Ti2MnCoPt2Ga2 in No. 115
functional: DFT-r2SCAN
field gradient Vzz (Co): 0.49 ×10²¹ V/m²
field gradient's asymmetry (Co): 0.00
quadrupole coupling size (Co): 4.93 MHz
highest NQR line (Co): 1.06 MHz

Pd9Au2In in P4/mmm
functional: DFT-r2SCAN
mean interband ε2 from 800 to 2500 nm: 45

KOH·4H2O(100) in No. 14, H-terminated, with OH2 beneath, from the bulk band edges
functional: r2SCAN+rVV10
surface electron affinity: 0.37 eV

K2ThSe3 in No. 12
functional: r2SCAN+rVV10
energy of formation: -1.85 eV/atom

CrV3O9 in No. 15
functional: DFT-HSE06
calculated least direct gap: 3.30 eV

La2H2Te2SeS in No. 6
functional: DFT-r2SCAN
bulk modulus: 29 GPa

Tl2MnSnSe4 in No. 121
functional: r2SCAN+rVV10
energy above hull: 0.0 meV/atom
cohesive energy: 3.41 eV/atom
density: 6.85 g/cm³
formation energy with spin-orbit coupling: -0.562 eV/atom

Ruddlesden–Popper Ca3Mn2O7 in No. 36, oxygen-site chlorine (site 3 of 4), 1 in 28
functional: DFT (LDA)
remark: not the ground state; doubtful: it includes the strain energy of another functional's geometry
substitution energy: 3.31 eV

V2Ni in No. 136
functional: r2SCAN with spin–orbit coupling
spin magnetisation: 0.11 T

Ca2TiSnSi2O10 in No. 2, hole transport
functional: HSE06 with spin–orbit coupling
highest power factor over relaxation time (300 K): 16 ×10¹⁰ W/(m K² s)
highest power factor over relaxation time (600 K): 20 ×10¹⁰ W/(m K² s)
highest power factor over relaxation time (900 K): 22 ×10¹⁰ W/(m K² s)

LuY7O12 in I212121, at 600 K
functional: DFT-r2SCAN
cubic forces at classical thermal displacements percent of harmonic: 20
four phonon percent of heat carrying phonons scattering: 4
tunnelling percent of conductivity: 17

V2O4(OH) in No. 12
functional: r2SCAN+U shifted to the HSE06 gap
onset of direct absorption at 10 per μm: 2.09 eV
efficiency of an ideal solar cell 0.5 μm thick by direct absorption: 23.8 %